Calculated properties

O7SbVZr (P21/m) by r²SCAN+rVV10 => unit cell volume (20 atoms) 291.2 Å³
Al3Ga2InTe6 (Cm) by r²SCAN => unit cell volume (Z = 2) 631.2 Å³, volume per atom 26.30 Å³
Ca3GeO8Sr3 (C2/m) by rigid-ion Morse (force field) => unit cell volume (30 atoms) 463.0 Å³, volume per atom 15.43 Å³
AgO6V2 (C2/c) by r²SCAN => unit cell volume 536.4 Å³, number of atoms in the cell 36, volume per atom 14.90 Å³
tetragonal strontium hafnium oxide by SevenNet-l3i5+D3(BJ) (machine-learned potential) => unit cell volume (Z = 4) 273.5 Å³
ZrTiSi4 (F222) by SevenNet-0 (machine-learned potential) => unit cell volume 370.2 Å³, number of formula units Z 4, volume per atom 15.42 Å³
AlPt3Zn2 (Cmmm) by r²SCAN => unit cell volume (Z = 2) 171.4 Å³, volume per atom 14.28 Å³
Y3In2Ga2AlN8 (C222) by GGA-PBEsol => unit cell volume 389.6 Å³, number of formula units Z 2
CoNi2S6 (C2/m) by r²SCAN+rVV10 => unit cell volume 295.0 Å³, number of atoms in the cell 18, volume per atom 16.39 Å³
LaNbO4 (P21/c) by GGA-PBE => unit cell volume (Z = 2) 172.9 Å³
wurtzite InN (P63mc) by GGA-PBE => unit cell volume 65.24 Å³, number of formula units Z 2
Zr2NbP3 (P63/mmc) by GGA-PBEsol => unit cell volume (Z = 2) 207.8 Å³
Al5Ti (Amm2) by HSE => unit cell volume (Z = 2) 193.2 Å³, volume per atom 16.10 Å³
CMo2PrSi2 (P4/mmm) by r²SCAN+rVV10 => unit cell volume 96.48 Å³, number of atoms in the cell 6
Al6Cu2NiRu3 (Cmmm) by r²SCAN => unit cell volume 310.5 Å³, number of formula units Z 2
ZrSi2N4 (P21/m) by MACE-MPA-0+D3(BJ) (machine-learned potential) => unit cell volume (14 atoms) 172.8 Å³